Crystal  Symmetry  Functional  Result
nickel disilicide (NiSi2)  Fm-3m, cubic  MACE-MPA-0 (machine-learned potential)  unit cell volume 161.6 Å³; number of formula units Z 4
K2GeI4  I4/mmm  PET-OMAD-S (machine-learned potential)  unit cell volume 584.5 Å³; number of formula units Z 2
iron beryllium silicide FeBe4Si  F-43m, cubic  r2SCAN meta-GGA  unit cell volume (24 atoms) 196.1 Å³; volume per atom 8.170 Å³
rubidium sodium tin oxide RbNaSnO3  C2/c, monoclinic  r2SCAN meta-GGA  unit cell volume (Z = 4) 390.2 Å³; volume per atom 16.26 Å³
As3InO9  Cc, monoclinic  r2SCAN meta-GGA  unit cell volume (52 atoms) 764.4 Å³
O11Rb2Sb4  C2/m, monoclinic  HSE06 hybrid DFT  unit cell volume 1075 Å³; number of atoms in the cell 68
AlAs4B3  Imm2, orthorhombic  DFT-LDA  unit cell volume 489.1 Å³; number of formula units Z 4
Ge3KNbO9  P-6c2, hexagonal  r2SCAN meta-GGA  unit cell volume 432.9 Å³; number of atoms in the cell 28; volume per atom 15.46 Å³
PbZn5Se3Te3  P3m1  WC  unit cell volume (12 atoms) 336.1 Å³; volume per atom 28.01 Å³
lithium bismuth chloride LiBiCl4  P21/c, monoclinic  r2SCAN+rVV10  unit cell volume 302.5 Å³; number of formula units Z 2; volume per atom 25.21 Å³
SrPd4Ag8  I4/mmm  r2SCAN meta-GGA  unit cell volume 476.6 Å³; number of atoms in the cell 26
Hg3SSeTe  Imm2, orthorhombic  revTPSS  unit cell volume (12 atoms) 367.2 Å³
beta-Sn  I41/amd  SevenNet-l3i5 (machine-learned potential)  unit cell volume (4 atoms) 113.4 Å³
Ge3Si4Sn  P1, triclinic  GFN1-xTB (tight binding)  unit cell volume 190.4 Å³; number of formula units Z 1
NbNi3 intermetallic  Pmmn, orthorhombic  PET-OMat (a learned potential that was trained on PBE), at its own relaxed structure and not DFT's  unit cell volume (Z = 2) 98.88 Å³
CsCl-type InRh  -  DFT-LDA  unit cell volume 31.69 Å³; number of formula units Z 1
iron cobalt silicide FeCoSi4  I422, tetragonal  PET-OMat-S (machine-learned potential)  unit cell volume 147.2 Å³; number of formula units Z 2
barium iron osmium oxide Ba2FeOsO6  R-3m, rhombohedral  r2SCAN meta-GGA  unit cell volume (hexagonal axes) 820.2 Å³; number of atoms in the cell 60; volume per atom 13.67 Å³
GeI2Y2  R-3m, rhombohedral  vdW-DF3-opt2  unit cell volume (hexagonal axes, 15 atoms) 479.2 Å³; volume per atom 31.95 Å³
As2In3Sb  Imm2, orthorhombic  PET-OMat-S (machine-learned potential)  unit cell volume (Z = 2) 382.1 Å³
Ge2SiSnTe8  P-4, tetragonal  DFT-LDA  unit cell volume 383.9 Å³; number of formula units Z 1
scandium niobium oxide Sc5Nb2O12  C2/m, monoclinic  PET-MAD-S 1.6 (machine-learned potential)  unit cell volume (Z = 2) 442.4 Å³; volume per atom 11.64 Å³
TlAlSb2  P-4m2  DFT-LDA  unit cell volume 128.8 Å³; number of atoms in the cell 4; volume per atom 32.21 Å³
In6AlGaAs8  Amm2  MACE-MPA-0 (machine-learned potential)  unit cell volume 898.4 Å³; number of formula units Z 2